* C7H6AgF3N4O3S in P2_1, monoclinic: r2SCAN+rVV10 c-axis hole effective mass 1.6 m_0, hole effective mass along b 11 m_0
* AgLaP2Se6 in P-31c, trigonal: r2SCAN+rVV10 m_h* (ab plane) 2.6 m_0, c-axis hole effective mass 2.4 m_0
* AgBiF4 in P4/mmm, tetragonal: r²SCAN m_h* (ab plane) 13 m_0, c-axis hole effective mass 11 m_0
* ordered Rb1.5K0.5AgSb in Pm, monoclinic: r2SCAN+rVV10 effective hole mass 10° away from the [101] direction 2.5 m_0, hole effective mass along b 2.7 m_0, effective hole mass 12° away from the [10−1] direction 5.2 m_0